DFT results

Formula; Space group; Case; Functional; Volume per atom [Å^3/atom]
Sr6HoSc(BO3)6; R-3, no. 148; -; r2SCAN; 12.5
ordered Ga0.5Al0.5As0.125P0.125Sb0.75; Cm, no. 8; -; r2SCAN; 27.4
HfNbIr6; P4/mmm, no. 123; -; r2SCAN; 15.1
Cs2KScBr6; Fm-3m, no. 225; -; r2SCAN+rVV10; 36.8
Gd3AlS6; Cmc21, no. 36; -; r2SCAN; 23.4
CsCdInBr2Cl4; C2, no. 5; -; TM; 34.7
Cs2Cu3CoF12; C2/m, no. 12; -; r2SCAN+U; 15.0
ZrTaSeTe3; P3m1, no. 156; (0001) biaxial strain, ε = +0.5%; r2SCAN+D3(BJ); 27.7
LiSr2C3H; P4/mbm; -; r2SCAN; 14.6
Sc7Mg2Co2; Imm2, no. 44; -; r2SCAN; 21.9
In5CN4; I4/m, no. 87; (110) biaxial strain, ε = +2.25%; r2SCAN; 13.3
K3Sc2AlSb3H3; R3; -; r2SCAN+SOC; 28.2